First-principles data

La₄Au (#87) by r²SCAN -> unscreened plasma energy of free electrons 2.92 eV, lowest plasmon 10.61 eV, plasmonic quality −ε1/ε2 at 633 nm 0.52, sunlight absorbed by an opaque piece 34 %, daylight through a 10 nm film 23 %, width of hyperbolic range 0.00 eV
SrCaGa₄ (#71) by r²SCAN -> unscreened plasma energy of free electrons 3.99 eV, least unscreened plasma energy over polarisations 3.19 eV, lowest plasmon 12.20 eV, plasmonic quality −ε1/ε2 at 633 nm 0.02, sunlight absorbed by an opaque piece 52 %, daylight through a 10 nm film 37 %